Computed values

[revPBE] Ti2PbBaO6 (Imm2): volume of the conventional unit cell = 273.8 Å³, number of formula units Z = 2